Computed values

## SrCaNiGa [R3m]
r2SCAN+rVV10 results
quadrupole coupling size (Ca): 0.222 MHz
highest NQR line (Ca): 0.048 MHz
field gradient Vzz (Ni): 2.72 ×10²¹ V/m²
field gradient's asymmetry (Ni): 0.00
quadrupole coupling size (Ni): 10.7 MHz
highest NQR line (Ni): 5.33 MHz

## Nb2SiZr [#63]
DFT (r2SCAN) results
nearest neighbours (Nb–Si): 2.61 Å
nearest neighbours (Zr–Si): 2.80 Å

## cadmium indium selenide [#121]
DFT (r2SCAN) results
Frohlich coupling (hole): 0.98
Frohlich coupling (electron): 0.46

## TiTe2/1L PdS2
r2SCAN+rVV10 results
unrelaxed work of separation: 0.276 J/m²
spacing: 3.288 Å
work function of the contact: 5.024 eV
change of vacuum level on adding the sheet: -0.033 eV

## AsI3Zn3 [#6]
r2SCAN+rVV10 results
mean electron mass: 0.18 m_e

## Ge(TeO3)2 [P21/c], Te vacancy
r2SCAN with HSE06 band edges results
zero phonon line (electron capture at charge 0): 3.05 eV
relaxation energy (electron capture at charge 0): 1.87 eV
mean phonon energy (electron capture at charge 0): 58 meV
lower bound on the Huang Rhys factor (electron capture at charge 0): 32.5
classical barrier to nonradiative capture (electron capture at charge 0): 0.19 eV
emission peak if radiative (electron capture at charge 0): 1.18 eV

## AuCaGe2Pd [#119]
DFT (r2SCAN) results
electrons per atom (filled shells, Ge 4p): 3.2
band centre from the Fermi level (filled shells, Ge 4p): -3.45 eV

## Ca2LaBi5 [I4/mmm]
r2SCAN+rVV10 results
wavelength (dip in reflectance): 510 nm
reflectance (dip in reflectance): 48 %